orthorhombic BNNb₂ (space group #63)
functional: r²SCAN
magnitude of the N quadrupole coupling constant: 0.052 MHz
highest nuclear quadrupole resonance frequency of nitrogen: 0.046 MHz

triclinic C₁₅H₁₄F₂N₂Si (space group #2)
functional: r2SCAN+rVV10
E_hull: 262 meV/atom
cohesive energy Ec: 5.05 eV/atom
volumetric mass density: 1.49 g/cc